(0001) hexagonal CaZn2 surface (P6_3/mmc), slab: large by RPBE (remark: relaxed again to a volume 9% larger than its try's) → Cl adsorption energy (RPBE) -2.59 eV